Ga₁₆Rh₃La₄ (P4/mmm, no. 123)
functional: r2SCAN meta-GGA
calculated E_g: 0.00 eV

Ir₂Rh₆V (C2/m, no. 12)
functional: r2SCAN meta-GGA
ε_2 at 3 eV excluding the intraband (Drude) term: 21
ε_2 at 5 eV excluding the intraband (Drude) term: 6.1

NaPuCl4 (P4/mmm)
functional: r2SCAN+U
minimum Pu–Cl interatomic distance: 2.88 Å
minimum Na–Cl interatomic distance: 2.96 Å

Zn₃Cd₂Te₅ (Cm, no. 8), gallium at the cadmium position (site 2 of 2), 1/6 substitution
functional: DFT-LDA
remark: doubtful: the moment doesn't fit the electron count, so bands are partly filled on this k-mesh
calculated maximum gap around the Fermi energy: 0.526 eV
calculated ε(lowest unoccupied) − ε(highest occupied): 0.000 eV
measured: Cd0.4Zn0.6Te (alloy, zincblende, F-43m): optical gap = 1.7 eV (film, direct, thermally evaporated, annealed at 400 C in Ar, UV-VIS-NIR spectroscopy)

Cr₂TiCN₂ (P3m1, no. 156)
functional: HSE06 hybrid DFT
remark: doubtful
bulk modulus K: 304 GPa

AlIn₂P₃ (I4̄m2, no. 119)
functional: r2SCAN meta-GGA
centre of the most intense infrared absorption band: 402 cm⁻¹
integrated IR intensity (strongest peak): 902 km/mol
total integrated IR intensity: 2603 km/mol
highest infrared-active longitudinal optical mode frequency: 434 cm⁻¹

PdRh₃Fe₄ (P4/mmm, no. 123)
functional: r2SCAN meta-GGA
electric field gradient V_zz at Fe: -1.09 ×10²¹ V/m²
iron electric field gradient (EFG) asymmetry parameter: 0.94
electric field gradient V_zz at Pd: 0.36 ×10²¹ V/m²
palladium electric field gradient (EFG) asymmetry parameter: 0.03
size of the Pd NMR quadrupolar coupling C_Q: 5.75 MHz
highest nuclear quadrupole resonance frequency of palladium: 1.73 MHz

RhAlAc₂O₆ (Fm3̄m, no. 225)
functional: r2SCAN meta-GGA
electron occupation of the 3p subshell per aluminum atom: 0.6
barycentre of the filled part of the Al 3p band referenced to the valence band edge E_v: -5.52 eV
electron occupation of the 4d subshell per rhodium atom: 7.2
barycentre of the filled part of the Rh 4d band referenced to the valence band edge E_v: -2.65 eV
electron occupation of the 6d subshell per actinium atom: 1.0
barycentre of the filled part of the Ac 6d band referenced to the valence band edge E_v: -4.05 eV

ZnAg₂ (P3̄m1, no. 164)
functional: r2SCAN meta-GGA
DOS(E_F): 0.28 per eV per atom

Ta₂NdRbO₇ (P4/mmm, no. 123), (102) slab, terminated by half a layer of O, with O and O beneath, from the bulk band edges
functional: HSE06 hybrid DFT
remark: 4f levels left out
surface ionisation energy: 7.27 eV

Ga₄ZrSc₂ (I4/mmm, no. 139)
functional: r2SCAN meta-GGA
plasma frequency: 4.40 eV
v_F,rms: 4.67 ×10⁵ m/s
product of electrical resistivity ρ and carrier mean free path λ: 12.8 ×10⁻¹⁶ Ω m²
minimum plasma energy ħω_p: 4.20 eV
max. plasma freq.: 4.79 eV
resistivity × MFP along the best axis: 12.1 ×10⁻¹⁶ Ω m²

LiV(HAsO4)(AsO4) (Pc)
functional: r2SCAN+U
MFP above which phonons contribute half of κ_L at 300 K from the Boltzmann transport equation with r²SCAN+U: 26.2 nm
four-phonon contribution to the total scattering rate of heat-carrying phonons at 300 K (BTE, r2SCAN+U): 18.0 %